First-principles data

Within r2SCAN, Y4Nb2Sn3C3 [C2/c] is found to have a unit cell volume (Z = 4) of 941.8 Å³. Within r²SCAN+rVV10, NaKSe [Pnma] is found to have a unit cell volume of 328.6 Å³, a number of atoms in the cell of 12 and a volume per atom of 27.38 Å³. Ni₄HfAsP [Cmmm] was studied in r2SCAN, where its conventional cell volume (Z = 4) equals 349.0 Å³ and its volume per atom equals 12.46 Å³. YLaSb₂ [R-3m] was studied in PBE, where its volume of the conventional unit cell (hexagonal axes, 12 atoms) equals 388.7 Å³ and its volume per atom equals 32.39 Å³. Within PBEsol, Pb₂MgS₂Se [Immm] is found to have a unit cell volume of 286.4 Å³, a number of formula units Z of 2 and a volume per atom of 23.86 Å³. Within PBE+D3(BJ), AlB₅N₅P [Cm] is found to have a conventional cell volume of 285.8 Å³ and a number of formula units Z of 2. Within MACE-MPA-0 (machine-learned potential), ZrF₄ [Fdd2] (remark: doubtful: it relaxed to a cell whose proportions differ from the given one's by over 8%) is found to have a cell volume (40 atoms) of 689.7 Å³. RhIrBa₂Sr₂O₈ [Amm2] was studied in SevenNet-0 (machine-learned potential), where its cell volume (28 atoms) equals 422.8 Å³.